First-principles data

Ni6AlTe2 [I4mm] by PBEsol+DMFT -> electronic specific heat coefficient C_el/T 14.751 mJ/(mol K²)